Calculated properties

MACE-MPA-0 (machine-learned potential) predicts that RbMgHBr2 [Pmmm, no. 47] has a unit cell volume of 125.8 Å³, a number of formula units Z of 1 and a volume per atom of 25.15 Å³.

DFT (LDA) gives Zr2MoRh [Fm-3m, no. 225] a volume of the conventional unit cell (16 atoms) of 272.2 Å³.